DFT results

P6<sub>3</sub>/mmc Ti<sub>2</sub>AlC (0001)/P4/nmm SrHBr (001) interface by r2SCAN+rVV10 (remark: this method failed a lab check: work of separation) => work of separation 0.980 J m⁻²
P4mm BaTiO<sub>3</sub> (210)/R-3m KYS<sub>2</sub> (10-14) interface by r2SCAN+rVV10 => work of separation 1.37 J m⁻², minimum atom–atom distance between film and substrate 2.27 Å, interfacial dipole 0.0639 eV
Fm-3m Rb<sub>2</sub>Te (111)/R-3m B<sub>6</sub>O (10-11) interface by r2SCAN+rVV10 => work of separation 0.877 J m⁻², minimum atom–atom distance between film and substrate 2.30 Å, interfacial dipole -3.05 eV
Pnma Co<sub>2</sub>Si (001)/P4<sub>2</sub>/mnm Bi<sub>2</sub>MgO<sub>6</sub> (101) interface by r2SCAN+rVV10 (remark: this method failed a lab check: work of separation) => work of separation 4.32 J m⁻²
Cu (001)/KBr (110) by r2SCAN+rVV10 (remark: this method failed a lab check: a work of adhesion's change between two substrates) => work of separation 0.50 J m⁻², adhesion work (no more than twice the surface energy of the metal) 0.50 J m⁻², equilibrium contact angle 139 degrees
P63/mmc MnAs(10-10) on P-4m2 CdZnTe2(100) [zincblende (110)] by r2SCAN+rVV10 (remark: this method failed a lab check: work of separation) => work of separation 0.525 J m⁻²
F-43m CdSe (110)/P-3m1 SrMg<sub>2</sub>Bi<sub>2</sub> (0001) interface by r2SCAN+rVV10 => work of separation 0.70 J m⁻², minimum atom–atom distance between film and substrate 2.52 Å, interfacial dipole 1.28 eV
Sc (0001)/CoSi<sub>2</sub> (111) by r2SCAN+rVV10 (remark: this method failed its lab check) => work of separation 4.01 J m⁻², adhesion work (no more than twice the surface energy of the metal) 3.00 J m⁻², equilibrium contact angle 0 degrees
R-3m MgCN<sub>2</sub> (01-12)/I222 Ag<sub>2</sub>BaSnS<sub>4</sub> (001) interface by r2SCAN+rVV10 => work of separation 0.509 J m⁻², minimum atom–atom distance between film and substrate 2.68 Å, interfacial dipole 0.0453 eV
P6<sub>3</sub>/m Si<sub>3</sub>N<sub>4</sub> (10-10)/R-3m Bi<sub>2</sub>Te<sub>2</sub>Se (0001) interface by r2SCAN+rVV10 => work of separation 0.676 J m⁻², minimum atom–atom distance between film and substrate 2.19 Å, interfacial dipole 1.22 eV
F-43m AlP (111)A/P-3m1 SrMg<sub>2</sub>As<sub>2</sub> (0001) interface, lattice match 2 by r2SCAN+rVV10 => work of separation 1.27 J m⁻², minimum atom–atom distance between film and substrate 2.62 Å, interfacial dipole 0.962 eV
Fm-3m KCl (110)/P2<sub>1</sub>/c Ba<sub>2</sub>TiO<sub>4</sub> (10-1) interface by r2SCAN+rVV10 => work of separation 0.681 J m⁻², minimum atom–atom distance between film and substrate 2.57 Å, interfacial dipole 0.255 eV
Pnma HfSi (001)/Fm-3m Cu (111) interface, lattice match 2 by r2SCAN+rVV10 => work of separation 3.15 J m⁻², minimum atom–atom distance between film and substrate 2.26 Å, contact potential difference -1.15 eV
Pm-3m PrB<sub>6</sub> (111)/Cmcm YGe (010) interface by r2SCAN+rVV10 => work of separation 1.66 J m⁻², minimum atom–atom distance between film and substrate 2.15 Å, contact potential difference -0.38 eV
Fm-3m ZrC (100)/P2<sub>1</sub>2<sub>1</sub>2<sub>1</sub> Ag<sub>2</sub>GeO<sub>3</sub> (001) interface by r2SCAN+rVV10 (remark: this method failed a lab check: work of separation) => work of separation 1.99 J m⁻²
In (101)/LiF (001) by r2SCAN+rVV10 (remark: this method failed a lab check: a work of adhesion's change between two substrates) => work of separation 0.290 J m⁻², adhesion work (no more than twice the surface energy of the metal) 0.291 J m⁻², equilibrium contact angle 116 degrees
Fm-3m LaH<sub>2</sub> (111)/P6<sub>3</sub>/mmc La (0001) interface by r2SCAN+rVV10 => work of separation 1.34 J m⁻², minimum atom–atom distance between film and substrate 2.39 Å, contact potential difference -0.635 eV
F-43m AlP(111)A on P-3m1 MgBr2(0001), fit 2 by r2SCAN+rVV10 => work of separation 0.274 J m⁻², minimum atom–atom distance between film and substrate 3.19 Å, interfacial dipole 0.731 eV
C2/c SrSiO<sub>3</sub> (100)/Fm-3m TbN (100) interface, lattice match 2 by r2SCAN+rVV10 => work of separation 0.676 J m⁻², minimum atom–atom distance between film and substrate 2.39 Å, interfacial dipole -1.44 eV
F-43m LuNiSb (110)/F-43m HfPdSn (110) interface by r2SCAN+rVV10 => work of separation 3.78 J m⁻², minimum atom–atom distance between film and substrate 2.56 Å, interfacial dipole -0.63 eV
bilayer WCu2Se4 by r2SCAN+rVV10 (remark: this method failed a lab check: work of separation) => work of separation 0.308 J m⁻²
P4<sub>2</sub>/mnm GeO<sub>2</sub> (100)/Fm-3m PbS (100) interface by r2SCAN+rVV10 => work of separation 0.404 J m⁻², minimum atom–atom distance between film and substrate 2.96 Å, interfacial dipole 1.43 eV
Ru(0001) on PbO(001) (litharge structure) by r2SCAN+rVV10 (remark: this method failed a lab check: a work of adhesion's change between two substrates) => work of separation 1.15 J m⁻², adhesion work (no more than twice the surface energy of the metal) 1.15 J m⁻², equilibrium contact angle 130 degrees
P4/mmm BaNb<sub>4</sub>O<sub>6</sub> (001)/R-3m Bi (01-15) interface, lattice match 2 by r2SCAN+rVV10 => work of separation 0.593 J m⁻², minimum atom–atom distance between film and substrate 2.95 Å, contact potential difference -0.882 eV
P4/nmm Bi<sub>2</sub>OS<sub>2</sub> (001)/Pa-3 SrN<sub>2</sub>O<sub>6</sub> (100) interface by r2SCAN+rVV10 => work of separation 0.22 J m⁻², minimum atom–atom distance between film and substrate 3.24 Å, interfacial dipole 0.21 eV
P-6m2 InSe (0001)/I4/mmm Rb<sub>2</sub>HgO<sub>2</sub> (001) interface by r2SCAN+rVV10 => work of separation 0.20 J m⁻², minimum atom–atom distance between film and substrate 3.51 Å, interfacial dipole 1.39 eV
R-3m Bi (0001)/I4/mcm Cr<sub>5</sub>B<sub>3</sub> (001) interface by r2SCAN+rVV10 => work of separation 2.41 J m⁻², minimum atom–atom distance between film and substrate 2.61 Å, contact potential difference -0.305 eV
Pnma GeSe (001)/F-43m AlP (110) interface by r2SCAN+rVV10 => work of separation 0.72 J m⁻², minimum atom–atom distance between film and substrate 2.42 Å, interfacial dipole -0.64 eV
Pn-3m Cu<sub>2</sub>O (110)/Fm-3m PbS (110) interface, lattice match 2 by r2SCAN+rVV10 => work of separation 0.941 J m⁻², minimum atom–atom distance between film and substrate 2.10 Å, interfacial dipole 0.144 eV
Cu (111)/YAlO<sub>3</sub> (100) by r2SCAN+rVV10 (remark: this method failed a lab check: a work of adhesion's change between two substrates) => work of separation 1.18 J m⁻², adhesion work (no more than twice the surface energy of the metal) 1.18 J m⁻², equilibrium contact angle 111 degrees
R-3c AlF3(0001) on R-3 ZnPdF6(0001) by r2SCAN+rVV10 => work of separation 1.85 J m⁻², minimum atom–atom distance between film and substrate 1.85 Å, interfacial dipole 1.45 eV
Fd-3m Si (110)/Pmc2<sub>1</sub> AlGaN<sub>2</sub> (100) [wurtzite (11-20)] interface by r2SCAN+rVV10 => work of separation 2.62 J m⁻², minimum atom–atom distance between film and substrate 1.79 Å, interfacial dipole 0.70 eV